Computed values

BaCoGaN2 (P21) by r²SCAN => volume of the conventional unit cell 1231 Å³, number of formula units Z 14
Pt (Fm-3m) by r²SCAN => conventional cell volume 61.17 Å³, number of atoms in the cell 4, volume per atom 15.29 Å³
IrTa (P4/nmm) by r²SCAN => conventional cell volume 66.05 Å³, number of atoms in the cell 4, volume per atom 16.51 Å³
InSnCu2Au2 (I4mm) by r²SCAN => cell volume 214.4 Å³, number of formula units Z 2
C16H13Cl2N3S (C2/c) by r2SCAN+rVV10 => cell volume V 1495 Å³, number of atoms in the cell 140
NiY5Te4 (I4/m) by vdW-DF3-opt2 => cell volume 550.6 Å³, number of atoms in the cell 20
Cu3InO2 (Cmme) by LDA (remark: doubtful: it relaxed to a cell whose proportions differ from the given one's by over 8%) => unit cell volume 339.9 Å³, number of atoms in the cell 24
GaOsZr (P-62m) by BEEF-vdW => unit cell volume 151.1 Å³, number of formula units Z 3
Tl2MgSr (Fm-3m) by r²SCAN => unit cell volume (16 atoms) 452.9 Å³
SiBiTe3 (R-3) by HSE06+D3(BJ) => volume of the conventional unit cell (hexagonal axes, 30 atoms) 926.4 Å³, volume per atom 30.88 Å³
Zr2Ir (I4/mmm) by PET-MAD-S 1.6 (machine-learned potential) => volume of the conventional unit cell (Z = 2) 117.3 Å³
CaRuRhAs2 (I-4m2) by GGA-PBEsol => unit cell volume (Z = 2) 176.3 Å³, volume per atom 17.63 Å³